Computed values

r2SCAN gives Ti₂CrPt₂CuAl₂ (P-4m2, #115) a shear modulus μ of 86.7 GPa, an elastic modulus of 225 GPa, a Poisson ratio (ν) of 0.30, a mass density of 9.65 g/cm3, a modulus of hydrostatic compression of 186 GPa and a universal anisotropic index of 0.44. LDA predicts that Cu₂OSe (I-42d, #122) has a near-Fermi-level density of states (DOS, window half-width ≈ 0.2 eV) of 0.881 states/eV per atom. PBEsol predicts that Ca2WInO6 (Fm-3m) (at 8 GPa) has an average volume per atom of 12.4 Å3/atom. r2SCAN gives Y₂Ag₂Si₃ (Cmcm, #63) an elastic constant C11 of 167 GPa, an elastic constant C12 of 53.3 GPa, an elastic constant C13 of 75.5 GPa, an elastic constant C22 of 202 GPa, an elastic constant C23 of 65.5 GPa and an elastic constant C33 of 172 GPa. r²SCAN+U predicts that aluminum vanadate (AlVO₄) (Cmcm, #63) has a shear modulus μ of 76 GPa and an elastic modulus of 188 GPa. r2SCAN gives LiGaMo₂O₈ (P-1, #2) an elastic constant C11 of 157 GPa, an elastic constant C12 of 55.2 GPa, an elastic constant C13 of 36.6 GPa, an elastic constant C22 of 152 GPa, an elastic constant C23 of 51.4 GPa and an elastic constant C33 of 67.2 GPa. r2SCAN gives Sc2Ir5Sn (Pbam) an elastic constant C44 of 148 GPa, an elastic constant C55 of 154 GPa and an elastic constant C66 of 73.0 GPa. r²SCAN+rVV10 gives Ag₂MnSnSe₄ (Pmn2₁, #31) an elastic constant C44 of 10.8 GPa, an elastic constant C55 of 9.1 GPa and an elastic constant C66 of 8.2 GPa. r²SCANh gives Ag3TaO4 (P4122) an E_form of -1.41 eV atom⁻¹. r²SCAN, for the best-conducting or the mean polarisation predicts that CaTaB4 (P6/mmm) (remark: above a zero of ε1 at 0.88 eV that is too damped to count) has an energy of the first plasmon for the polarisation of highest conductivity or averaged over polarisations of 19.84 eV. r²SCAN+rVV10 with HSE06 band edges gives Bi vacancy in BiInS3 (P21/m) a (2+/+) thermodynamic transition level above the valence band edge of 0.22 eV, a (2+/+) thermodynamic transition level below the conduction band edge of 1.75 eV, a (+/-) thermodynamic transition level above the valence band edge of 1.02 eV, a (+/-) thermodynamic transition level below the conduction band edge of 0.95 eV, a (-/3-) thermodynamic transition level above the valence band edge of 1.08 eV and a (-/3-) thermodynamic transition level below the conduction band edge of 0.89 eV. r²SCAN+rVV10 and r²SCAN gives NbIrSe4 (Cm) an elastic constant C11 of 40.1 GPa, an elastic constant C12 of 22.7 GPa, an elastic constant C13 of 28.5 GPa, an elastic constant C22 of 158 GPa, an elastic constant C23 of 38.9 GPa and an elastic constant C33 of 136 GPa.